crystal & symmetry & system & theory & remark & result \\
\hline
Al$_{10}$ZnO$_{16}$ & R3m & conduction electrons & HSE06 with spin–orbit coupling & - & thermoelectric power at 900 K and a carrier density of 1e+18 cm⁻³ -518 μV/K; thermoelectric power at 900 K and a carrier density of 1e+19 cm⁻³ -322 μV/K; thermoelectric power at 900 K and a carrier density of 1e+20 cm⁻³ -143 μV/K \\
SrCaTe2 & R-3m & holes & HSE06 with spin–orbit coupling & - & thermoelectric power at 900 K and a carrier density of 1e+18 cm⁻³ 598 μV/K; thermoelectric power at 900 K and a carrier density of 1e+19 cm⁻³ 401 μV/K; thermoelectric power at 900 K and a carrier density of 1e+20 cm⁻³ 212 μV/K; thermoelectric power at 900 K and a carrier density of 1e+21 cm⁻³ 73 μV/K \\
B3 BeS & - & free holes & HSE06 with spin–orbit coupling & - & thermoelectric power at 900 K and a carrier density of 1e+18 cm⁻³ 730 μV/K; thermoelectric power at 900 K and a carrier density of 1e+19 cm⁻³ 532 μV/K; thermoelectric power at 900 K and a carrier density of 1e+20 cm⁻³ 336 μV/K; thermoelectric power at 900 K and a carrier density of 1e+21 cm⁻³ 156 μV/K \\
NbAg$_{3}$Se$_{2}$S$_{2}$ & Cmm2 & free holes & r2SCAN with spin–orbit coupling & - & thermoelectric power at 900 K and a carrier density of 1e+18 cm⁻³ 726 μV/K; thermoelectric power at 900 K and a carrier density of 1e+19 cm⁻³ 528 μV/K; thermoelectric power at 900 K and a carrier density of 1e+20 cm⁻³ 333 μV/K; thermoelectric power at 900 K and a carrier density of 1e+21 cm⁻³ 149 μV/K \\
Ca4Ta2O9 & P-3c1 & holes & r2SCAN with spin–orbit coupling & The holes are so heavy that they may hop rather than move in bands, which the calculation assumes & thermoelectric power at 900 K and a carrier density of 1e+18 cm⁻³ 857 μV/K; thermoelectric power at 900 K and a carrier density of 1e+19 cm⁻³ 658 μV/K; thermoelectric power at 900 K and a carrier density of 1e+20 cm⁻³ 460 μV/K; thermoelectric power at 900 K and a carrier density of 1e+21 cm⁻³ 260 μV/K \\
RhScF$_{6}$ & R$\bar{3}$ & conduction electrons & r2SCAN with spin–orbit coupling & - & thermoelectric power at 900 K and a carrier density of 1e+18 cm⁻³ -836 μV/K; thermoelectric power at 900 K and a carrier density of 1e+19 cm⁻³ -638 μV/K; thermoelectric power at 900 K and a carrier density of 1e+20 cm⁻³ -439 μV/K; thermoelectric power at 900 K and a carrier density of 1e+21 cm⁻³ -240 μV/K \\
beta-GaLiO$_{2}$ & - & free holes & HSE06 with spin–orbit coupling & - & thermoelectric power at 900 K and a carrier density of 1e+18 cm⁻³ 805 μV/K; thermoelectric power at 900 K and a carrier density of 1e+19 cm⁻³ 607 μV/K; thermoelectric power at 900 K and a carrier density of 1e+20 cm⁻³ 410 μV/K; thermoelectric power at 900 K and a carrier density of 1e+21 cm⁻³ 224 μV/K \\
HgVO3 & P-1 & electrons & HSE06 with spin–orbit coupling & - & thermoelectric power at 900 K and a carrier density of 1e+18 cm⁻³ -760 μV/K; thermoelectric power at 900 K and a carrier density of 1e+19 cm⁻³ -562 μV/K; thermoelectric power at 900 K and a carrier density of 1e+20 cm⁻³ -365 μV/K; thermoelectric power at 900 K and a carrier density of 1e+21 cm⁻³ -176 μV/K \\
Ge(SO4)2 & C2/c & holes & HSE06 with spin–orbit coupling & The holes are so heavy that they may hop rather than move in bands, which the calculation assumes & thermoelectric power at 900 K and a carrier density of 1e+18 cm⁻³ 906 μV/K; thermoelectric power at 900 K and a carrier density of 1e+19 cm⁻³ 707 μV/K; thermoelectric power at 900 K and a carrier density of 1e+20 cm⁻³ 509 μV/K; thermoelectric power at 900 K and a carrier density of 1e+21 cm⁻³ 311 μV/K \\
CsNa$_{2}$Cl$_{3}$·2H$_{2}$O & C2/c & conduction electrons & HSE06 with spin–orbit coupling & - & thermoelectric power at 900 K and a carrier density of 1e+18 cm⁻³ -525 μV/K; thermoelectric power at 900 K and a carrier density of 1e+19 cm⁻³ -329 μV/K; thermoelectric power at 900 K and a carrier density of 1e+20 cm⁻³ -148 μV/K \\
Cu2MgSiS4 & I-42m & electrons & r2SCAN with spin–orbit coupling & - & thermoelectric power at 900 K and a carrier density of 1e+18 cm⁻³ -564 μV/K; thermoelectric power at 900 K and a carrier density of 1e+19 cm⁻³ -373 μV/K; thermoelectric power at 900 K and a carrier density of 1e+20 cm⁻³ -228 μV/K; thermoelectric power at 900 K and a carrier density of 1e+21 cm⁻³ -149 μV/K \\
PrRbS$_{2}$ & R$\bar{3}$m & free holes & r2SCAN with spin–orbit coupling & - & thermoelectric power at 900 K and a carrier density of 1e+18 cm⁻³ 773 μV/K; thermoelectric power at 900 K and a carrier density of 1e+19 cm⁻³ 575 μV/K; thermoelectric power at 900 K and a carrier density of 1e+20 cm⁻³ 381 μV/K; thermoelectric power at 900 K and a carrier density of 1e+21 cm⁻³ 212 μV/K \\